First-principles data

According to DFT (r2SCAN), NbNi3Al2 in P4/mmm has a N(E_F) of 0.62 per eV per atom.